## chalcopyrite ZnSnAs2 (space group I-42d), -2.4% uniaxial strain along [001], other dimensions held
HSE results
mean nearest-neighbour (NN) spacing: 2.497 Å
minimum distance from As to its nearest neighbors: 2.463 Å
longest center-to-vertex distance in the As coordination polyhedron: 2.599 Å

## Al8PAs3Sb4 (space group C2), +1.5% uniaxial strain along [010], other dimensions held
r²SCAN results
mean nearest-neighbour (NN) spacing: 2.508 Å
minimum distance from Sb to its nearest neighbors: 2.661 Å
longest center-to-vertex distance in the Sb coordination polyhedron: 2.687 Å

## ordered Mg1.5Cd0.5OS (space group C2), on the lattice of Mg3ZnO2S2
r²SCAN results
mean nearest-neighbour (NN) spacing: 2.087 Å
average of the 2 shortest interatomic distances from the Cd site: 2.191 Å

## Ga5NPAs3(010) surface (space group Cm), 5.7 Å film
HSE results
mean nearest-neighbour (NN) spacing: 2.201 Å
z_max − z_min of the slab's atomic positions: 4.509 Å
closest atom–atom distance: 1.868 Å

## BaCu2Se2(11-20) surface (space group P-3m1), 4.2 Å film
HSE results
mean nearest-neighbour (NN) spacing: 2.527 Å
z_max − z_min of the slab's atomic positions: 2.295 Å
closest atom–atom distance: 2.370 Å

## LuInOSe2 (space group Aem2), on the lattice of LaInOSe2
GGA-PBEsol results
mean nearest-neighbour (NN) spacing: 2.453 Å
average of the 4 shortest interatomic distances from the Lu site: 2.272 Å

## PbSnS2 (space group P-3m1), (10-10) surface, 11.9 Å film
r²SCAN results
mean nearest-neighbour (NN) spacing: 2.685 Å
z_max − z_min of the slab's atomic positions: 11.60 Å
closest atom–atom distance: 2.609 Å

## Li2BaSrSb2 (space group P-3m1), on the lattice of Li2BaCaSb2
r²SCAN results
mean nearest-neighbour (NN) spacing: 3.009 Å
average of the 12 shortest interatomic distances from the Sr site: 3.335 Å

## U2SbN2(101) surface (space group I4/mmm), 3.6 Å film
GGA-PBEsol results
mean nearest-neighbour (NN) spacing: 2.314 Å
z_max − z_min of the slab's atomic positions: 1.932 Å
closest atom–atom distance: 2.144 Å

## TiRuRhIn (space group F-43m), (110) surface, 6.6 Å film
r²SCAN results
mean nearest-neighbour (NN) spacing: 2.595 Å
z_max − z_min of the slab's atomic positions: 5.199 Å
closest atom–atom distance: 2.546 Å

## Zr3CrAl2C2 (space group P-3m1), on the lattice of Zr3NbAl2C2
GGA-PBEsol results
mean nearest-neighbour (NN) spacing: 2.406 Å
average of the 3 shortest interatomic distances from the Cr site: 2.055 Å

## UCoAs2(100) surface (space group P4/nmm), 7.8 Å film
GGA-PBEsol results
mean nearest-neighbour (NN) spacing: 2.527 Å
z_max − z_min of the slab's atomic positions: 6.110 Å
closest atom–atom distance: 2.307 Å

## HfTi2GeO8(001) surface (space group Immm), 9.8 Å film
HSE results
mean nearest-neighbour (NN) spacing: 1.872 Å
z_max − z_min of the slab's atomic positions: 9.027 Å
closest atom–atom distance: 1.815 Å

## Mn2Fe3Pd2 (space group I4mm), on the lattice of Mn2Fe3Ni2
GGA-PBEsol results
mean nearest-neighbour (NN) spacing: 2.370 Å
average of the 12 shortest interatomic distances from the Pd site: 2.569 Å

## MoTiSe4 (space group C2/m), on the lattice of HfTiSe4
r²SCAN+rVV10 results
mean nearest-neighbour (NN) spacing: 2.586 Å
average of the 6 shortest interatomic distances from the Mo site: 2.599 Å

## LaScNiP2(10-10) surface (space group P63mc), 13.8 Å film
r²SCAN results
mean nearest-neighbour (NN) spacing: 2.531 Å
z_max − z_min of the slab's atomic positions: 12.51 Å
closest atom–atom distance: 2.219 Å

## Ni3AgCuGa3 (space group Pmm2), +1.5% biaxial strain in the (100) plane, other dimensions held
r²SCAN results
mean nearest-neighbour (NN) spacing: 2.475 Å
minimum distance from Ga to its nearest neighbors: 2.447 Å
longest center-to-vertex distance in the Ga coordination polyhedron: 2.895 Å

## Mo3InO9 (space group P6mm), +3.6% uniaxial strain along [0001], other dimensions held
r²SCAN results
mean nearest-neighbour (NN) spacing: 1.886 Å
minimum distance from Mo to its nearest neighbors: 1.704 Å
longest center-to-vertex distance in the Mo coordination polyhedron: 1.929 Å

## ScTaO4 (space group P21), +1.5% shear strain between [100] and [010]
r²SCAN results
mean nearest-neighbour (NN) spacing: 2.016 Å
minimum distance from O to its nearest neighbors: 1.942 Å
longest center-to-vertex distance in the O coordination polyhedron: 2.301 Å

## InTe (space group C2/m)
r²SCAN+D3(BJ) results
mean nearest-neighbour (NN) spacing: 2.812 Å
length of lattice vector a: 18.40 Å
b: 4.323 Å
lattice parameter c: 11.00 Å
conventional unit-cell parameter β: 101.8 degrees
average of the 4 shortest interatomic distances from the In site: 2.837 Å

## zinc-blende beryllium sulfide, +2% biaxial strain in the (110) plane, other dimensions held
r²SCAN results
mean nearest-neighbour (NN) spacing: 2.129 Å
minimum distance from S to its nearest neighbors: 2.129 Å
longest center-to-vertex distance in the S coordination polyhedron: 2.148 Å

## YbAuSb, film, in (10-10) orientation,, about 8 Å thick, with Ag for the outermost Au
GGA-PBEsol results
mean nearest-neighbour (NN) spacing: 2.857 Å
distance between the outermost atomic planes: 6.808 Å
nearest-neighbor distance between a substituted site and the rest of the film: 2.748 Å

## Ru2Si(001) surface (space group C2/m), 21.7 Å film
r²SCAN results
mean nearest-neighbour (NN) spacing: 2.391 Å
z_max − z_min of the slab's atomic positions: 19.84 Å
closest atom–atom distance: 2.293 Å

## famatinite Cu3SbS4 (space group I-42m), +2% uniaxial strain along [100], other dimensions held
r²SCAN results
mean nearest-neighbour (NN) spacing: 2.322 Å
minimum distance from Cu to its nearest neighbors: 2.302 Å
longest center-to-vertex distance in the Cu coordination polyhedron: 2.314 Å